Computed values

r²SCAN predicts that CaMgAu2 (space group Fm-3m, no. 225) has a formation energy of -0.68 eV per atom.
HSE06+D3 gives NH4GaF4 (ammonium tetrafluorogallate) (space group I4/mcm, no. 140) a formation energy of -1.71 eV per atom.
r²SCAN gives MnGa3 (space group Pm-3m, no. 221) a formation energy of -0.04 eV per atom.
PBEsol gives Ti2B3 (space group Cmcm, no. 63) a formation energy of -1.03 eV per atom.
r²SCAN gives LuTiF6 (space group Fm-3m, no. 225) a formation energy of -3.97 eV per atom.
r²SCAN gives ScMg2Al20 (space group Cmmm, no. 65) a formation energy of -0.05 eV per atom.
r²SCAN gives MoAl3 (space group Immm, no. 71) (nonmagnetic calculation) a formation energy of -0.29 eV per atom.
r²SCAN gives SrMoF6 (space group I4/m, no. 87) a formation energy of -3.28 eV per atom.
HSE06 gives BaZnSi (space group P63/mmc, no. 194) a formation energy of -0.42 eV per atom.
r2SCAN+rVV10 gives MgCd2As2 (space group P-3m1, no. 164) a formation energy of -0.34 eV per atom.
PBEsol gives TiCrNi2Sb2 (space group R3m) a formation energy of -0.29 eV per atom.
PBEsol gives Zr6ReSb2 (space group P-62m) a formation energy of -0.54 eV per atom.
r²SCAN predicts that LuHS2 (space group P21/m, no. 11) has a formation energy of -1.48 eV per atom.
r²SCAN gives Ti2Mn3Fe (space group P63/mmc) a formation energy of -0.10 eV per atom.
HSE06 gives SrHCl (strontium hydride chloride) (space group P4/nmm, no. 129) a formation energy of -1.69 eV per atom.
r2SCAN+rVV10 predicts that NH4Cl (space group P-43m) has a formation energy of -0.71 eV per atom. Experiment gives NH4Cl (salammoniac, Pm-3m) a formation enthalpy of -314.6 kJ/mol, or -0.54335 eV/atom (298 K).
PBEsol predicts that Ti2Mo3 (space group R-3m, no. 166) has a formation energy of -0.16 eV per atom.
PBE predicts that Mo2GeSi (space group Fm-3m) (remark: doubtful: it includes the strain energy of another functional's geometry) has a formation energy of 0.07 eV per atom.
r2SCAN+rVV10 predicts that inverse perovskite Lu3InN has a formation energy of -1.19 eV per atom.
SevenNet-0 (machine-learned potential) predicts that spinel zinc gallate has a formation energy of -1.81 eV per atom.
rev-vdW-DF2 predicts that tetragonal CsAgCl2 has a formation energy of -1.37 eV per atom.
PBEsol predicts that SrLa4Ti4O15 (space group P321, no. 150) has a formation energy of -3.38 eV per atom.
r²SCAN predicts that Li2PtBi (space group F-43m, no. 216) has a formation energy of -0.56 eV per atom.
r²SCAN predicts that Ti2MnCu (space group P4/nmm, no. 129) has a formation energy of -0.13 eV per atom.
PBE gives Y2AsPO8 (space group I-4m2, no. 119) a formation energy of -2.68 eV per atom.
r2SCAN+rVV10 gives LiC8 (space group P-3m1, no. 164) a formation energy of 0.05 eV per atom.
PBEsol predicts that HfTaSi (space group Ima2, no. 46) has a formation energy of -0.69 eV per atom.
r²SCAN predicts that ordered Ta0.5Nb0.5C (space group P4/mmm, no. 123) (superlattice period 1 + 1) has a formation energy of -0.72 eV per atom.
r²SCAN gives BaGe2 (barium digermanide) (space group P42/mmc, no. 131) a formation energy of -0.56 eV per atom.
r²SCAN predicts that LiCaTiF6 (space group P-31c) has a formation energy of -3.74 eV per atom.
r2SCAN+rVV10 gives Rb4BiSnI3 (space group R3m, no. 160) a formation energy of -1.22 eV per atom.
r²SCAN gives Tb3S4 (space group I-43d, no. 220) a formation energy of -2.31 eV per atom.